Calculated properties

Calculations on PtCa3Ba (I4mm, No. 107) with r²SCAN+rVV10 yield a conventional cell volume of 389.4 Å³ and a number of formula units Z of 2.

Calculations on Al3Ir (Cmcm, No. 63) with PBEsol yield a conventional cell volume (16 atoms) of 239.1 Å³ and a volume per atom of 14.94 Å³.

With HSE06+D3, we obtain for GaInSe3 (Cmc21) a conventional cell volume (Z = 4) of 518.1 Å³.

Calculations on Zn2HgSSe2 (I-4m2, No. 119) with PBEsol yield a conventional cell volume (12 atoms) of 279.4 Å³.

With PET-OMAD-S (machine-learned potential), we obtain for TaMo4CN4 (P-6m2) a conventional cell volume (10 atoms) of 100.9 Å³.

With HSE06, we obtain for TaW2B2 (P4/mbm, No. 127) a conventional cell volume (10 atoms) of 117.5 Å³.

Calculations on Pd3NiK4F12 (Im-3m, No. 229) with r²SCAN+U yield a conventional cell volume of 596.8 Å³, a number of formula units Z of 2 and a volume per atom of 14.92 Å³.

Calculations on PbCdTi2 (I4/mmm, No. 139) with PBE yield a conventional cell volume of 634.1 Å³, a number of formula units Z of 8 and a volume per atom of 19.81 Å³.

Calculations on GaNiSc2O6 (R3, No. 146) with r2SCAN yield a conventional cell volume (hexagonal axes) of 314.2 Å³, a number of formula units Z of 3 and a volume per atom of 10.47 Å³.

Calculations on AlPO4 (P2/c, No. 13) with r2SCAN yield a conventional cell volume of 94.89 Å³ and a number of formula units Z of 2.

With r2SCAN, we obtain for pyrochlore Sc2Mn2O7 a conventional cell volume (Z = 8) of 878.2 Å³.

With r2SCAN, we obtain for MoHf2Li (Fm-3m, No. 225) a conventional cell volume (Z = 4) of 287.2 Å³.